At the r²SCAN+rVV10 level, K3CuS2 (space group #167) shows a vibrational entropy (50 K) of 32.4 J/(mol K), a vibrational entropy (100 K) of 91.2 J/(mol K), a vibrational entropy (200 K) of 175.2 J/(mol K), a vibrational entropy (298 K) of 230.4 J/(mol K), a vibrational entropy (600 K) of 331.8 J/(mol K) and a vibrational entropy (1000 K) of 407.4 J/(mol K).

In the lab, AlPO4 (phase not stated) shows a standard entropy of 90.8 J/(mol K) (single crystal, 298 K). At the DFT-r2SCAN level, low-cristobalite aluminium orthophosphate (AlPO4) shows a vibrational entropy (50 K) of 9.6 J/(mol K), a vibrational entropy (100 K) of 26.4 J/(mol K), a vibrational entropy (200 K) of 61.8 J/(mol K), a vibrational entropy (298 K) of 93.0 J/(mol K), a vibrational entropy (600 K) of 169.2 J/(mol K) and a vibrational entropy (1000 K) of 237.0 J/(mol K).

According to r²SCAN+U, Ba2Ni3O8 (space group #12) has a vibrational entropy (50 K) of 20 J/(mol K), a vibrational entropy (100 K) of 62 J/(mol K), a vibrational entropy (200 K) of 157 J/(mol K), a vibrational entropy (298 K) of 243 J/(mol K), a vibrational entropy (600 K) of 436 J/(mol K) and a vibrational entropy (1000 K) of 593 J/(mol K).

According to r²SCAN+rVV10, BaSr3Sb2O (space group #107) has a vibrational entropy (50 K) of 44.8 J/(mol K), a vibrational entropy (100 K) of 119.0 J/(mol K), a vibrational entropy (200 K) of 221.9 J/(mol K), a vibrational entropy (298 K) of 287.0 J/(mol K), a vibrational entropy (600 K) of 406.7 J/(mol K) and a vibrational entropy (1000 K) of 494.9 J/(mol K).